Computed values

- Mg3Mn3V2S8 [P-3m1]: DFT-r2SCAN calculated Eg (direct) 1.50 eV
- MgSn5O6 [Cm]: CHGNet 0.3.0 (machine-learned potential) mean atomic volume 19.8 Å3/atom
- Cs2SrCl4 [Pbam]: DFT-r2SCAN high-frequency relative permittivity 2.44
- La2TeF4 [R-3m]: DFT-r2SCAN ρ 6.31 g/cm³, energy relative to the most stable decomposition products -12 meV per atom, E_coh 5.85 eV atom⁻¹
- Co4Be3P [P1]: DFT-r2SCAN magnetization M 0.00 μB/atom
- Na2CoGeO4 [Pc]: DFT-r2SCAN highest magnetic moment on any atom 2.43 μB, magnetic polarization J 0.33 T, energy by which FM order is favored over the best competing order 1 meV per magnetic atom; vs experimental value: Na2CoGeO4 (phase not stated): ordered moment = 3 μB (for Co, 1.2 K)
- ScGaN2 [R-3m], +1% biaxial strain in the (0001) plane, other dimensions held: PET-MAD-S 1.6 (machine-learned potential) energy relative to the unstrained structure 3.726 meV per atom, average in-plane normal stress (+ tensile, − compressive) 5.650 GPa
- CmNiOs [Imma]: DFT-r2SCAN mean atomic volume 16.9 Å3/atom
- Ag2PdCl6 [Fm-3m]: HSEsol ΔHf -0.37 eV atom⁻¹
- Cs2PtHg [Fm-3m]: DFT-r2SCAN ρ 7.38 g/cm³, energy relative to the most stable decomposition products 193 meV per atom, E_coh 1.94 eV atom⁻¹
- C3Si2 [R3m], +1% biaxial strain in the (0001) plane: MEAM (force field) energy relative to the unstrained structure 2.690 meV per atom, average in-plane normal stress (+ tensile, − compressive) 4.839 GPa
- Cs2Po [Fm-3m]: DFT-r2SCAN ρ 4.12 g/cm³, energy relative to the most stable decomposition products -135 meV per atom, E_coh 2.30 eV atom⁻¹
- SrBe4O5 [C2/c]: r²SCANh calculated band gap 5.79 eV
- TaMoSe3Cl [P3m1]: r²SCAN+D4 magnetization M 0.00 μB/atom
- Ti5VSb2 [P-4m2], double counting: fixed, kelvin: 600: PBEsol+DMFT at 600 K with a fixed double counting, paramagnetic DMFT spectral gap in the paramagnetic state 0.0 eV, DMFT mass enhancement 1.4, γ per formula unit (DMFT) 51.0 mJ/(mol K²), largest PM-state long-lived site magnetic moment along one axis calculated with DMFT 1.0 μB, largest unscreened (instantaneous) local moment along one axis within DMFT 2.19 μB
- HfTaMo2 [P4/mmm]: DFT-PBEsol (remark: without LO-TO splitting) highest-frequency Γ mode without LO–TO splitting 211 1/cm